Calculated properties

Calculations on Nb2W4Si5 (Ibam) with r2SCAN yield a mean atoms-in-molecules (AIM) charge on Nb of 1.09 e, a mean atoms-in-molecules (AIM) charge on W of 0.12 e and a mean atoms-in-molecules (AIM) charge on Si of -0.53 e. Calculations on In₇Sr (Fm3̄m, No. 225) with r2SCAN yield an Im ε_inter at ħω = 0.5 eV of 133, an Im ε_inter at ħω = 0.75 eV of 97, an Im ε_inter at ħω = 1 eV of 63, an Im ε_inter at ħω = 1.25 eV of 42, an Im ε_inter at ħω = 1.5 eV of 31 and an Im ε_inter at ħω = 2 eV of 13.